Compound & Space group & Functional & Result \\
\hline
Y2Cu2In & Cmmm & r2SCAN & unit cell volume 213.7 Å³; number of formula units Z 2; volume per atom 21.37 Å³ \\
MgNb2Rh3 & P4/mmm, tetragonal & PBEsol & unit cell volume 91.07 Å³; number of atoms in the cell 6 \\
barium gallate & I41/a, tetragonal & PBEsol & cell volume V 387.2 Å³; number of formula units Z 4 \\
TaW2Mo5 & I4/mmm, tetragonal & PET-OMAD-S (machine-learned potential) & cell volume V (Z = 2) 250.5 Å³ \\